KAg₃Sn₄Ge₃Si₃As₁₂ [C2] by r2SCAN+rVV10 -> cell volume (Z = 2) 1271 Å³
MgAu₁₂Al₆ [R3̄] by r²SCAN -> cell volume (hexagonal axes) 995.8 Å³, number of atoms in the cell 57
ReWSe₃Te [P3m1] by HSE06+D3(BJ) -> cell volume 117.0 Å³, number of atoms in the cell 6
VNbC₂ [P6̄m2] by PET-OMat-S (machine-learned potential) -> cell volume 40.77 Å³, number of formula units Z 1
orthorhombic NaTaO3 [Pnma] by r²SCAN -> cell volume 233.6 Å³, number of atoms in the cell 20
zincblende aluminum monophosphide by r²SCAN -> cell volume (8 atoms) 164.7 Å³
aluminium antimonate [I4₁md] by r²SCAN -> cell volume (Z = 4) 245.0 Å³, volume per atom 10.21 Å³
K₄MoO₄(SO₄) [F222] by r²SCAN -> cell volume (Z = 4) 1018 Å³
iron mononitride [I4/mmm] by r²SCAN -> cell volume (4 atoms) 35.66 Å³, volume per atom 8.915 Å³
Cr₃IrN [Pm3̄m] by r²SCAN -> cell volume (5 atoms) 58.45 Å³
W₂NbCN₂ [Pm] by MACE-MPA-0 (machine-learned potential) -> cell volume (6 atoms) 66.99 Å³
Hf₄Cu₂In₅ [P2/m] by r²SCAN -> cell volume 220.8 Å³, number of atoms in the cell 11, volume per atom 20.07 Å³
CdPbO₃ [R3̄] by SevenNet-0 (machine-learned potential) -> cell volume (hexagonal axes) 442.0 Å³, number of formula units Z 6
Cu₃AsSeS₃ [R3m] by r²SCAN -> cell volume (hexagonal axes) 455.2 Å³, number of formula units Z 3, volume per atom 18.96 Å³
Ti₆CuTe₂ [P6̄2m] by r²SCAN -> cell volume 158.5 Å³, number of atoms in the cell 9
Sr₂GaSbO₆ [Fm3̄m] by PET-MAD-S 1.6+D3(BJ) (machine-learned potential) -> cell volume 484.7 Å³, number of atoms in the cell 40, volume per atom 12.12 Å³
CaCdZn2S4 [Amm2] by MACE-MPA-0+D3(BJ) (machine-learned potential) -> cell volume 373.1 Å³, number of atoms in the cell 16
MgHg₅SeTe₅ [P3m1] by PET-OMAD-S+D3(BJ) (machine-learned potential) -> cell volume (Z = 1) 383.9 Å³, volume per atom 31.99 Å³
VCu₂ [I4/mmm] by r²SCAN -> cell volume (Z = 2) 72.09 Å³
BaSr₃S₄ [P4/mmm] by r2SCAN+D3(BJ) -> cell volume 229.1 Å³, number of atoms in the cell 8, volume per atom 28.63 Å³
Cd2SeTe [P4/nmm] by PBEsol -> cell volume 196.9 Å³, number of formula units Z 2, volume per atom 24.61 Å³
Fe₇Ni [Im3̄m] by EAM (force field) -> cell volume (16 atoms) 183.0 Å³, volume per atom 11.44 Å³
α-calcium pentafluoroaluminate by HSE06 -> cell volume 370.4 Å³, number of atoms in the cell 28
PbBiMn2AlO8 [C2/m] by r2SCAN+U+rVV10 -> cell volume 648.4 Å³, number of formula units Z 4, volume per atom 12.47 Å³